RhLa₂Si in P2₁/m by DFT-r2SCAN → NN Rh–Si separation 2.47 Å, NN La–Rh separation 2.61 Å
Co₂TaYSb₂ in Pmn2₁ by DFT-r2SCAN → NN Ta–Co separation 2.36 Å, NN Co–Sb separation 2.50 Å, NN Y–Co separation 2.72 Å
Sn₅In in P1̄ by DFT-r2SCAN → NN In–Sn separation 3.01 Å, minimum Sn–Sn interatomic distance 3.01 Å
Zn₂Au₄Sr in I4/mmm by DFT-r2SCAN → minimum Zn–Zn interatomic distance 2.67 Å, minimum Au–Au interatomic distance 2.79 Å, NN Sr–Au separation 3.02 Å
C₁₆H₁₅N₃O₂ in Cc by r2SCAN+rVV10 → NN C–H separation 1.08 Å, minimum N–N interatomic distance 1.30 Å, NN C–N separation 1.36 Å, NN C–O separation 1.36 Å, minimum C–C interatomic distance 1.38 Å
ScOs2 in P63/mmc by DFT-r2SCAN → minimum Os–Os interatomic distance 2.49 Å, NN Sc–Os separation 3.02 Å
Cu₄PdCa in F4̄3m by DFT-r2SCAN → minimum Cu–Cu interatomic distance 2.46 Å, NN Ca–Cu separation 2.91 Å, NN Pd–Cu separation 2.91 Å
Sc₄BBr₃Cl₂ in C2/m by DFT-r2SCAN → NN Sc–B separation 2.29 Å, NN Sc–Cl separation 2.57 Å, NN Sc–Br separation 2.75 Å
Au₂PdSb₄ in C2/m by DFT-r2SCAN → NN Au–Sb separation 2.71 Å, NN Pd–Sb separation 2.76 Å
Hf2Pd2In in P4/mbm by DFT-r2SCAN → NN Hf–Pd separation 2.74 Å, NN Pd–In separation 2.94 Å
K6AlBi3 in P21/m by r2SCAN+rVV10 → NN Al–Bi separation 2.66 Å, minimum K–K interatomic distance 3.49 Å, NN K–Bi separation 3.53 Å, NN K–Al separation 3.66 Å
1T-RhTe2 in P-3m1 by r2SCAN+rVV10 → NN Rh–Te separation 2.65 Å
RhCo₂CsCl₈ in R3̄ by r2SCAN+U+rVV10 → NN Co–Cl separation 2.21 Å, NN Rh–Cl separation 2.35 Å, NN Cs–Cl separation 3.56 Å
C₇H₇N₅O₂S in P1̄ by r2SCAN+rVV10 → NN H–N separation 1.01 Å, NN C–H separation 1.08 Å, minimum N–N interatomic distance 1.12 Å, NN C–N separation 1.32 Å, minimum C–C interatomic distance 1.39 Å, NN O–S separation 1.44 Å
C₁₈H₁₁F in P2₁ by r2SCAN+rVV10 → NN C–H separation 1.08 Å, minimum C–C interatomic distance 1.22 Å, NN C–F separation 1.35 Å
Sn₂Pd₃Mg₂ in R3m by DFT-r2SCAN → NN Mg–Pd separation 2.69 Å, NN Pd–Sn separation 2.72 Å
Ba2CaAlGe2 in Ibam by DFT-r2SCAN → NN Al–Ge separation 2.68 Å, NN Ca–Ge separation 2.98 Å, NN Ba–Ge separation 3.31 Å
Ru₆Nb₅Ta in Cmmm by DFT-r2SCAN → NN Nb–Ru separation 2.67 Å, NN Ta–Ru separation 2.67 Å
SnNiAg₂F₈ in P2/m by r2SCAN+U → NN Ni–F separation 1.90 Å, NN Sn–F separation 1.96 Å, NN Ag–F separation 2.34 Å
Ni2FeTe3 in P21/m by r2SCAN+rVV10 → NN Ni–Te separation 2.47 Å, NN Fe–Te separation 2.62 Å
Au₄Sr₅Ge in P4/mmm by DFT-r2SCAN → NN Sr–Au separation 3.28 Å, NN Sr–Ge separation 3.31 Å
β-U₃O₈ by r2SCAN+U → NN U–O separation 1.90 Å
Co₂La₃Si₂ in Pbcm by DFT-r2SCAN → NN Co–Si separation 2.42 Å, NN La–Co separation 2.71 Å, NN La–Si separation 2.95 Å
In₂MgLa₃ in P3̄m1 by DFT-r2SCAN → NN La–In separation 3.34 Å, NN La–Mg separation 3.43 Å